{"formula": "Co2ZrNbF12", "sg": "R-3", "xc": "r2SCAN+U+rVV10", "remark": "the magnetic order is undecided", "net spin moment [μB/atom]": 0.00}
{"formula": "PuAgAc2O8", "sg": "P-1, #2", "xc": "DFT (r2SCAN)", "net spin moment [μB/atom]": 0.08}
{"formula": "PtCuLa4Ba2O10", "sg": "Cmmm, #65", "xc": "r2SCAN+U", "remark": "the magnetic order is undecided", "net spin moment [μB/atom]": 0.06}
{"formula": "nickel orthosilicate", "sg": "Imma, #74", "xc": "r2SCAN+U", "remark": "the magnetic order is undecided", "net spin moment [μB/atom]": 0.00}